First-principles data

r2SCAN+U+rVV10 gives monoclinic Cl6F2Ni in C2/m, monoclinic a conventional cell volume of 364.1 Å³ and a number of formula units Z of 2. PET-OMAD-S (machine-learned potential) predicts that orthorhombic SiTi in Cmmm, orthorhombic has a conventional cell volume (4 atoms) of 56.36 Å³.